DFT results

Q: What does DFT-r2SCAN give for intermetallic ZrIr2Zn in Fm-3m, cubic?
A: The magnetic moment per formula unit is 0.00 μB.